r²SCAN with spin-orbit coupling, by independent particles and with the shift to HSE06's gap predicts that LuWSe2Br3 (P3) (gap: HSE06, wavelength: 589, thickness: 500) (remark: rough) has an α_SOC(589 nm) of 4.18 per μm.